First-principles data

## orthorhombic TiMoBi (Cmcm, no. 63)
r²SCAN+rVV10 results
m(Ti): 0.16 μ_B

## LiCuMnO4 (Imma)
r²SCAN+U shifted to the HSE06 gap results
calculated optical absorption onset relative to E$_{g}$: 0.29 eV
direct absorption onset at α = 10 μm⁻¹: 2.86 eV
direct absorption coefficient at 589 nm: 0.00 per μm
ideal solar cell efficiency for a 0.5 μm thick absorber with direct absorption only: 13.7 %